Formula, Theory, Result
Fm-3m SrSe(100) on F-43m GaAs(110), r²SCAN+rVV10 with HSE06 band edges, barrier height for holes going from SrSe to GaAs -0.549 eV; barrier height for electrons going from GaAs to SrSe 1.09 eV
"MgF2(100)/InPS4(100) heterostructure, fit 2", r²SCAN+rVV10 with HSE06 band edges, barrier height for holes going from MgF2 to InPS4 -4.06 eV; barrier height for electrons going from InPS4 to MgF2 2.10 eV
Bi2O2S(110)/AlInP2(001) [zincblende (100)] heterostructure, r²SCAN+rVV10 with HSE06 band edges, barrier height for holes going from Bi2O2S to AlInP2 -0.527 eV; barrier height for electrons going from AlInP2 to Bi2O2S -1.38 eV
F-43m GaAs(111)B on Pnma PbBr2(001), r²SCAN+rVV10 with HSE06 band edges, barrier height for holes going from GaAs to PbBr2 2.07 eV
P42/nmc HfO2(001) on I-42d SiO2(110), r²SCAN+rVV10 with HSE06 band edges, barrier height for holes going from HfO2 to SiO2 0.886 eV; barrier height for electrons going from SiO2 to HfO2 -0.637 eV
F-43m AlSb(110) on P42/mnm SnO2(110), r²SCAN+rVV10 with HSE06 band edges, barrier height for holes going from AlSb to SnO2 2.42 eV; barrier height for electrons going from SnO2 to AlSb 1.12 eV
cubic CdS(110)/cubic HfO2(110) heterostructure, r²SCAN+rVV10 with HSE06 band edges, barrier height for holes going from CdS to HfO2 1.20 eV; barrier height for electrons going from HfO2 to CdS -2.12 eV
CuBS2(110)/WSe2(0001) heterostructure, r²SCAN+rVV10 with HSE06 band edges, barrier height for holes going from CuBS2 to WSe2 -0.994 eV; barrier height for electrons going from WSe2 to CuBS2 0.326 eV